Simulation summary

Compound	Space group	System	Method	Remark	Result
LaRhP	I41md	uniaxially strained by -2.4% along [110], zero transverse strain	DFT-PBEsol	-	lowest ω_opt(Γ) (< 0 if imaginary) 88.74 cm-1
CaRu2GaC	Cmcm	-	DFT-r2SCAN	-	n(Ru 4d) per atom summed over filled states 7.3; normalized first moment of the occupied Ru 4d projected density of states about EF -2.80 eV; n(Ga 4s) per atom summed over filled states 1.2; normalized first moment of the occupied Ga 4s projected density of states about EF -7.24 eV; n(Ga 4p) per atom summed over filled states 2.4; normalized first moment of the occupied Ga 4p projected density of states about EF -2.94 eV
MgYAlSi2	P3m1	-	DFT-r2SCAN	-	lowest ω_opt(Γ) (< 0 if imaginary) 154.4 cm-1
film of Ir(001) on HfO2(111) (baddeleyite type)	-	-	r²SCAN+rVV10 with HSE06 band edges	-	ΦBn 2.33 eV
MgFeCr4O8	Cm	-	r²SCAN+U	-	rms displacement u_rms of Mg along [100] at T = 298 K 0.068 Å; rms vibrational amplitude of Mg in the b direction at 298 K 0.070 Å; u_rms,∥c(Mg, 298 K) 0.069 Å; rms displacement u_rms of Fe along [100] at T = 298 K 0.071 Å; rms vibrational amplitude of Fe in the b direction at 298 K 0.087 Å; u_rms,∥c(Fe, 298 K) 0.083 Å
Be3CdZn3S7	R3m	neutral point defect V_{Be} (site 1 of 3), 42-atom supercell	DFT (LDA)	doubtful: the moment doesn't fit the electron count, so bands are partly filled on this k-mesh	theoretical largest energy gap near the Fermi level 1.643 eV; theoretical occupied-unoccupied gap 0.000 eV
NdTeCl	P4/nmm	-	r²SCAN+rVV10	-	Nd-projected mean phonon frequency 103 cm-1; Te-projected mean phonon frequency 103 cm-1; Cl-projected mean phonon frequency 193 cm-1
V2WO8	Cm	-	r²SCAN shifted to the HSE06 gap	-	refractive index (589 nm, 12° from c) 2.32; b-axis refractive index at 589 nm 2.38; refractive index at 589 nm in a direction 12° from the a axis 2.49